SevenNet-0+D3(BJ) (machine-learned potential) run on SnSiO4 (P2) finished: cell volume V (18 atoms) = 266.0 Å³
r2SCAN run on calcium nitride (Ca3N) (P-3m1) finished: cell volume V = 111.7 Å³, number of atoms in the cell = 4
B3LYP run on NiAs-type PtPb finished: cell volume V = 95.20 Å³, number of formula units Z = 2
r2SCAN run on La-Cu-Bi compound LaCuBi2 (P4/nmm) finished: cell volume V (8 atoms) = 215.2 Å³
r2SCAN run on calcium vanadium nitride (Ca3VN3) (Cmcm) finished: cell volume V = 443.0 Å³, number of formula units Z = 4
r2SCAN+rVV10 run on C12H13F3N2O4 (P2_1) finished: cell volume V (68 atoms) = 621.5 Å³
r2SCAN+SOC run on TaZrSe2 (P63/mmc) finished: cell volume V (Z = 2) = 174.4 Å³, volume per atom = 21.80 Å³
r2SCAN+U run on Hg3NiO5 (C2/c) finished: cell volume V = 526.7 Å³, number of formula units Z = 4, volume per atom = 14.63 Å³
r2SCAN run on CaCu2SiSe2S2 (C2) finished: cell volume V = 339.5 Å³, number of atoms in the cell = 16
AM05 run on RbKBaSnI6 (R3) finished: cell volume V (hexagonal axes, Z = 3) = 1506 Å³
PBEsol run on strontium carbonate (Ama2) finished: cell volume V = 280.6 Å³, number of formula units Z = 4
MACE-MPA-0 (machine-learned potential) run on WC (I41/amd) finished: cell volume V = 180.1 Å³, number of atoms in the cell = 16
r2SCAN run on Ta-Ir-Pt-Sn compound Ta6Ir2Pt5Sn7 (P1) finished: cell volume V (20 atoms) = 419.4 Å³
HSEsol run on CsTlAg2Br4 (I222) finished: cell volume V = 549.9 Å³, number of formula units Z = 2
PBEsol run on SnSeTe (Pnma) finished: cell volume V = 375.0 Å³, number of atoms in the cell = 12
PBE+D3(BJ) run on wurtzite copper(I) iodide (P6_3mc) finished: cell volume V = 108.1 Å³, number of atoms in the cell = 4